r²SCAN gives B3 Rh1 V1 in Cmcm a first-neighbor distance r(B–B) of 1.72 Å, a shortest Rh–B bond length of 2.15 Å and a shortest V–B bond length of 2.31 Å.